Computed values

[DFT (r2SCAN)] Al1 Rh5 Ta2 (space group No. 55): unscreened Drude ħω_p = 1.80 eV, lowest of the three principal unscreened plasma energies = 1.59 eV, position of the lowest plasmon resonance = 14.26 eV, absorptance averaged over the solar spectrum in the opaque limit = 44 %, T_vis of a 10 nm film = 15 %, spectral width of the hyperbolic regime = 0.00 eV
[DFT (r2SCAN)] Al1 Ir1 Ti2 (space group No. 216): Ir local moment = -0.11 μB
[r2SCAN+rVV10] Gd2 In3 Sn3 (space group No. 47): modulus of elasticity in shear = 25 GPa, Young's modulus E = 65 GPa
[r2SCANh] O4 Ru2 Si1 (space group No. 227): formation energy = -1.36 eV/atom
[DFT (r2SCAN)] Al1 Ir1 O6 Y1 (space group No. 163): maximum phonon frequency = 757 cm-1, ⟨ωph⟩ = 398 cm-1, Debye temperature θD from the average phonon frequency = 764 K, largest gap in the phonon spectrum = 41 cm-1, zero-point vibrational energy (ZPVE) = 74.1 meV atom⁻¹, cv at 298 K = 0.402 J/(g K)
[r2SCAN+rVV10] Rb2K2HgSb2 (space group R-3m), at 300 K: 3rd-order/2nd-order force ratio in percent for thermal displacements with classical statistics = 30, 4ph percentage of the scattering rate of heat-carrying modes = 14, Wigner coherence term as a percentage of total κL = 8
[r2SCAN+U] Cl6 Pu1 Rb1 Sr1 (space group No. 163): nearest-neighbour bond length d(Pu–Cl) = 2.74 Å, nearest-neighbour bond length d(Sr–Cl) = 2.90 Å, nearest-neighbour bond length d(Rb–Cl) = 3.32 Å
[DFT (r2SCAN)] TiAl3-type Pd₃In (space group No. 139), (001)-oriented surface, terminated by 2 Pd, with PdIn beneath and, on the other side, PdIn-terminated, with 2 Pd beneath: average surface formation energy = 1.59 J/m^2, mean tensile surface stress averaged over in-plane directions = 2.5 N/m
[r2SCAN+D3(BJ)-ATM] ZnC4H4S4 (space group C2) (remark: doubtful: it includes the strain energy of another functional's geometry): formation energy = -0.12 eV/atom
[DFT (r2SCAN)] YAgGa (space group C2/m): electronic DOS in a window of about ±0.2 eV centered on the Fermi energy = 0.441 states/eV per atom
[DFT (r2SCAN)] Cl1 O4 Y3 (space group No. 63): formation energy = -3.70 eV/atom
[WC] Ba1 Bi2 Ca2 (space group No. 164): volume per atom = 39.5 Å^3/atom
[DFT (r2SCAN)] Co1 La1 Sn3 (space group No. 107): calculated Eg = 0.00 eV
[DFT (r2SCAN)] BaAgAuGa2 (space group Imm2): resistivity–mean free path product along the worst axis = 23.6 ×10⁻¹⁶ Ω m²
[r2SCAN+rVV10 with HSE06 band edges] At5 Br3 K8 (space group No. 166), V_Br defect (remark: further charges may be stable): zero-phonon line for hole capture in charge state 0 = 2.96 eV, E_rel (h⁺ capture at q = 0) = 0.43 eV, ⟨ħω⟩ (h⁺ capture, initial q = 0) = 14 meV, lower-bound estimate of the Huang–Rhys parameter S for hole trapping in charge state 0 = 29.4, classical activation energy for non-radiative capture of a hole by the defect with charge 0 = 3.76 eV, emission peak energy for radiative hole capture in charge state 0 = 2.53 eV
[DFT (r2SCAN)] Al4 Ga4 Zn1 (space group No. 139): resistivity–mean free path product along the worst axis = 6.73 ×10⁻¹⁶ Ω m²
[DFT (r2SCAN)] Cu1 Sc1 Zn2 (space group No. 216): second-order elastic constant C11 = 133 GPa, second-order elastic constant C12 = 87.3 GPa, second-order elastic constant C44 = 65.3 GPa
[SevenNet-0 (machine-learned potential)] Al2 Ta1 Ti1 (space group No. 65): bulk modulus K = 148 GPa
[r2SCAN with HSE06 band edges] half-Heusler DyPtSb, C_Sb defect, in the growth that favours it most: formation energy (charge +1, Fermi level at VBM) = 5.69 eV, formation energy (charge 0, Fermi level at VBM) = 5.03 eV, formation energy (charge -1, Fermi level at VBM) = 5.04 eV
[r2SCAN+U+rVV10] Br8 Fe2 Ni1 (space group No. 12): conduction-band density-of-states effective mass = 9.4 m0, effective conduction band density of states (300 K) = 7.2e+20 cm⁻³, energy distance to the next-lowest conduction band with the same spin orientation = 0.00 eV, hole eff. mass = 5.7 m0, effective hole mass for density of states calculations = 6.2 m0, valence band effective density of states Nv at 300 K = 3.9e+20 cm⁻³
[r2SCAN with HSE06 band edges] scheelite-type ScVO4 (space group I41/a), interstitial O: no. of unpaired e⁻ (charge +2) = 0.00, no. of unpaired e⁻ (charge +1) = 1, no. of unpaired e⁻ (charge 0) = 0.00, no. of unpaired e⁻ (charge -2) = 0.00
[WC] TiSn2O6 (space group P-31m): formation energy = -2.03 eV/atom
[r2SCAN+rVV10] In2 Te5 (space group No. 87): effective mass of electrons = 0.33 m0
[r2SCAN+rVV10] Ag3 Ba2 Sb4 Sc1 (space group No. 115): formation energy = -0.70 eV/atom
[DFT (r2SCAN)] Zr3Au4Zn2 (space group C2/m): occupation n_4d per Zr atom = 3.3, barycentre of the filled part of the Zr 4d band referenced to the Fermi energy = -2.26 eV, occupation n_5d per Au atom = 9.6, barycentre of the filled part of the Au 5d band referenced to the Fermi energy = -5.22 eV, occupation n_3d per Zn atom = 9.9, barycentre of the filled part of the Zn 3d band referenced to the Fermi energy = -7.61 eV
[DFT (r2SCAN)] Co7 Sc3 Zn2 (space group No. 166): mean Sc Bader volume = 11.0 Å³, mean Co Bader volume = 15.0 Å³, mean Zn Bader volume = 14.0 Å³
[PBEsol+DMFT] Cl6 Mg1 Mo1 (space group No. 148): maximum PM-phase persistent d-shell moment = 1.845 μB, highest instantaneous on-site magnetic moment of the d electrons = 2.272 μB, quasiparticle mass enhancement 1/Z = 3.828
[r2SCAN+U] melilite-type Sr₂MnGe₂O₇: magnetization M = 0.00 μB per atom
[HISS] Cd1 Na2 S4 Sn1 (space group No. 82), +2.25% shear strain between [110] and [001]: calculated minimum vertical band gap = 3.496 eV
[DFT (r2SCAN)] Mo5 W1 (space group No. 65): calculated fundamental gap including spin–orbit effects = 0.00 eV
[r2SCAN+rVV10 with HSE06 band edges] Ag3 Nb1 S4 (space group No. 215), Agᵢ defect: ε(+1/0) − Ev = 1.73 eV, Ec − ε(+1/0) = 0.83 eV
[r2SCAN+rVV10 with the gap of HSE06, with independent particles] Al2Te5 (space group I4/m), gap: HSE06, wavelength: 280, period: 100, width: 30, height: 150: Re(ñ) of the film at 280 nm = 2.29, k_film(280 nm) = 1.86